{"formula": "BeTe", "sg": "F-43m, No. 216", "case": "carriers: holes", "xc": "PBEsol, with the gap widened to HSE06's", "electronic permittivity with the gap widened to HSE06's": 6.9, "static permittivity with the gap widened to HSE06's": 7.7}
{"formula": "GaSi2P", "sg": "R3m, No. 160", "xc": "PBEsol, with the gap widened to HSE06's", "electronic permittivity with the gap widened to HSE06's": 10.6, "static permittivity with the gap widened to HSE06's": 11.6}
{"formula": "Al2CS", "sg": "I-42d, No. 122", "xc": "PBEsol, with the gap widened to HSE06's", "electronic permittivity with the gap widened to HSE06's": 5.9, "static permittivity with the gap widened to HSE06's": 9.9}